We ran r2SCAN+rVV10 with HSE06 band edges on a BaMg2As2(0001)/RbO(011) heterostructure and found that its valence-band offset (BaMg2As2 minus RbO) is 1.10 eV and its conduction-band offset (BaMg2As2 minus RbO) is -0.824 eV.

We ran r2SCAN+rVV10 with HSE06 band edges on a hexagonal CdSe(11-20)/MoO3(100) heterostructure and found that its valence-band offset (CdSe minus MoO3) is 2.73 eV and its conduction-band offset (CdSe minus MoO3) is 0.98 eV.

We ran r2SCAN+rVV10 with HSE06 band edges on P63/mmc BN(0001) on Fm-3m CrN(100) and found that its valence-band offset (BN minus CrN) is -2.26 eV and its conduction-band offset (BN minus CrN) is 1.64 eV.

When a Sr4As2O(001)/Pb3O4(100) heterostructure is calculated with r2SCAN+rVV10 with HSE06 band edges, the valence-band offset (Sr4As2O minus Pb3O4) is 1.86 eV and the conduction-band offset (Sr4As2O minus Pb3O4) is 1.86 eV.

We ran r2SCAN+rVV10 with HSE06 band edges on a CaS(100)/Pb2O3(10-1) heterostructure and found that its valence-band offset (CaS minus Pb2O3) is 0.594 eV and its conduction-band offset (CaS minus Pb2O3) is 2.00 eV.

We ran r2SCAN+rVV10 with HSE06 band edges on a SrAu2O4(100)/CsF(110) heterostructure and found that its valence-band offset (SrAu2O4 minus CsF) is 1.86 eV and its conduction-band offset (SrAu2O4 minus CsF) is -2.35 eV.

When a Cu3AsS4(010)/Sr3P4(010) heterostructure is calculated with r2SCAN+rVV10 with HSE06 band edges, the valence-band offset (Cu3AsS4 minus Sr3P4) is -0.270 eV and the conduction-band offset (Cu3AsS4 minus Sr3P4) is -0.801 eV.

We ran HSE06 on a CuAlTe2(001)/cubic CuI(100) heterostructure, coincidence cell 2 (remark: not checked against measurements) and found that its valence-band offset (CuAlTe2 minus CuI) is -0.04 eV and its conduction-band offset (CuAlTe2 minus CuI) is -0.47 eV.

We ran r2SCAN+rVV10 with HSE06 band edges on a HfS2(0001)/hexagonal Si3N4(0001) heterostructure and found that its valence-band offset (HfS2 minus Si3N4) is -0.58 eV and its conduction-band offset (HfS2 minus Si3N4) is -4.52 eV.

We ran r2SCAN+rVV10 with HSE06 band edges on an AgInTe2(110)/hexagonal MoTe2(0001) heterostructure and found that its valence-band offset (AgInTe2 minus MoTe2) is -0.107 eV and its conduction-band offset (AgInTe2 minus MoTe2) is -0.519 eV.

We ran r2SCAN+rVV10 with HSE06 band edges on a CaP(10-10)/Ta3N5(001) heterostructure and found that its valence-band offset (CaP minus Ta3N5) is 2.15 eV and its conduction-band offset (CaP minus Ta3N5) is 0.945 eV.

When Cmc21 Zn2PN3(100) on Pnma LaGaO3(110) is calculated with r2SCAN+rVV10 with HSE06 band edges, the valence-band offset (Zn2PN3 minus LaGaO3) is 2.42 eV and the conduction-band offset (Zn2PN3 minus LaGaO3) is 1.13 eV.

We ran r2SCAN+rVV10 with dielectric-dependent hybrid r2SCAN band edges on an InGaSb2(100) [zincblende (110)]/InSb(110) heterostructure (remark: not checked against measurements) and found that its valence-band offset (InGaSb2 minus InSb) is 0.05 eV and its conduction-band offset (InGaSb2 minus InSb) is 0.04 eV.

We ran r2SCAN+rVV10 with HSE06 band edges on a LiCoO2(10-14)/InP(100) heterostructure, coincidence cell 2 and found that its valence-band offset (LiCoO2 minus InP) is -1.71 eV and its conduction-band offset (LiCoO2 minus InP) is 1.16 eV.

We ran r2SCAN+rVV10 with HSE06 band edges on Cmcm La3TaO7(001) on Pa-3 MgSe2(100) and found that its valence-band offset (La3TaO7 minus MgSe2) is -1.53 eV and its conduction-band offset (La3TaO7 minus MgSe2) is 0.73 eV.

We ran r2SCAN+rVV10 with HSE06 band edges on Pnma PbBi2S4(001) on Fd-3m Ge(100) and found that its valence-band offset (PbBi2S4 minus Ge) is -1.58 eV and its conduction-band offset (PbBi2S4 minus Ge) is -0.965 eV.

We ran r2SCAN+rVV10 with HSE06 band edges on a SrO(100)/CaS(100) heterostructure and found that its valence-band offset (SrO minus CaS) is 0.00985 eV and its conduction-band offset (SrO minus CaS) is 1.39 eV.

We ran r2SCAN+rVV10 with HSE06 band edges on a monoclinic ZrO2(11-1)/InTaO4(11-1) heterostructure and found that its valence-band offset (ZrO2 minus InTaO4) is 0.717 eV and its conduction-band offset (ZrO2 minus InTaO4) is 0.559 eV.

We ran r2SCAN+rVV10 with HSE06 band edges on a Mg3Sb2(01-11)/SnO2(101) heterostructure, coincidence cell 4 and found that its valence-band offset (Mg3Sb2 minus SnO2) is 3.70 eV and its conduction-band offset (Mg3Sb2 minus SnO2) is 1.36 eV.

We ran r2SCAN+rVV10 with HSE06 band edges on Pm-3m KMgF3(100) on P4/nmm LaCuOS(102), fit 2 and found that its valence-band offset (KMgF3 minus LaCuOS) is -4.79 eV and its conduction-band offset (KMgF3 minus LaCuOS) is 2.15 eV.

We ran r2SCAN+rVV10 with HSE06 band edges on R-3c AlF3(11-20) on P21/c Ba3As14(010) and found that its valence-band offset (AlF3 minus Ba3As14) is -6.78 eV and its conduction-band offset (AlF3 minus Ba3As14) is 2.21 eV.

When a Ge2Sb2Te5(0001)/Bi2Te3(0001) heterostructure is calculated with r2SCAN+rVV10 with HSE06 band edges, the valence-band offset (Ge2Sb2Te5 minus Bi2Te3) is 0.550 eV and the conduction-band offset (Ge2Sb2Te5 minus Bi2Te3) is 0.621 eV.

When an AgAlS2(101)/Ba2In2O5(100) heterostructure is calculated with r2SCAN+rVV10 with HSE06 band edges, the valence-band offset (AgAlS2 minus Ba2In2O5) is -0.0739 eV and the conduction-band offset (AgAlS2 minus Ba2In2O5) is 0.938 eV.

When a CdGeAs2(110)/Li3NbO4(110) heterostructure is calculated with r2SCAN+rVV10 with HSE06 band edges, the valence-band offset (CdGeAs2 minus Li3NbO4) is 3.79 eV and the conduction-band offset (CdGeAs2 minus Li3NbO4) is -1.24 eV.